formula, symmetry, method, result
CMoTi, "I41md, #109", PET-OMat-S (machine-learned potential), unit cell volume (Z = 4) 155.2 Å³
hexagonal WO3, P6/mmm, r2SCAN, cell volume V 179.6 Å³; number of atoms in the cell 12
NpSe2, "P4/nmm, #129", PBEsol, unit cell volume (6 atoms) 129.6 Å³
Eu3Au2, R-3, r2SCAN, unit-cell volume (hexagonal axes) 1338 Å³; number of atoms in the cell 45; volume per atom 29.74 Å³